[r²SCAN+rVV10] I-42d CdSnAs2(100) on P-4m2 CdZnTe2(001) [zincblende (100)], fit 3: work of separation = 1.18 J/m², shortest distance across = 2.45 Å